Computed values

| compound | space group | functional | result |
|---|---|---|---|
| BaCaO4Sr2 | Cmmm | MS2 | conventional cell volume 276.6 Å³; number of formula units Z 2 |
| CdHgTe2 | P-4m2 | DFT-PBEsol | cell volume V 137.7 Å³; number of atoms in the cell 4 |
| ammonium chloride | P-43m | B3LYP | unit-cell volume (6 atoms) 60.42 Å³; volume per atom 10.07 Å³ |
| Sc6AlGaO | P42/mmc | DFT-r2SCAN | unit cell volume (Z = 2) 339.2 Å³; volume per atom 18.84 Å³ |
| La2Mo2Te5 | P2_1/m | r²SCAN+rVV10 | volume of the unit cell 1699 Å³; number of formula units Z 6; volume per atom 31.47 Å³ |
| Tl2Y4Cu4S9 | C2/m | DFT-r2SCAN | cell volume 812.4 Å³; number of atoms in the cell 38 |
| Cu7O12Y | Im-3 | DFT-r2SCAN | unit cell volume 377.6 Å³; number of atoms in the cell 40; volume per atom 9.440 Å³ |
| IrCu2Al3 | P-3m1 | DFT-PBEsol | unit-cell volume 78.59 Å³; number of atoms in the cell 6; volume per atom 13.10 Å³ |
| NiZr3 | Pm-3n | MACE-MPA-0 (machine-learned potential) | unit cell volume 155.7 Å³; number of atoms in the cell 8; volume per atom 19.47 Å³ |
| CuK5O4 | C2/m | r²SCAN-L | volume of the conventional unit cell 383.7 Å³; number of formula units Z 2 |
| LaMg4Y | F-43m | DFT-r2SCAN | volume of the unit cell (Z = 4) 651.6 Å³ |
| Na2NbF6 | P42/mnm | DFT-r2SCAN | unit-cell volume 256.5 Å³; number of atoms in the cell 18; volume per atom 14.25 Å³ |